| compound | symmetry | case | functional | VBM depth below vacuum [eV] | lab value |
|---|---|---|---|---|---|
| (100) KSb4F13 surface | I-4 | terminated by F over Sb, F, F, F, F and F, from the bulk band edges | r2SCAN | 7.7 | - |
| (110) marcasite-type RuSb2 surface | - | terminated by Sb over Sb and 2 Ru, from the bulk band edges | r2SCAN | 4.6 | - |
| Ag(C3H4N2)2(BF4) | P-1 | (011)-oriented surface | r²SCAN+D4 | 5.4 | - |
| Ba3Mn2IrO9 | R-3m | (10-11) surface, ending in Ba over O, from the bulk band edges | r2SCAN | 3.8 | - |
| (111) B1 PbTe surface | - | terminated by half a plane of Te over Pb, from the bulk band edges | r²SCAN+rVV10 | 5.2 | PbTe (Fm-3m): surface ionisation energy = 5 eV (photoemission threshold) |
| (11-20) ordered Cd0.2Zn0.8S surface | P3m1 | terminated by CdZn4S5 over CdZn4S5, from the bulk band edges | r2SCAN | 5.9 | - |
| B4CO4 | - | slab model of the (110) surface, thickness t ≈ 12 Å (ordered-cell indices) | PBEsol | 6.9 | - |
| (210) Ca2BN2H surface | Pnma | terminated by N over H, from the bulk band edges | r2SCAN | 4.6 | - |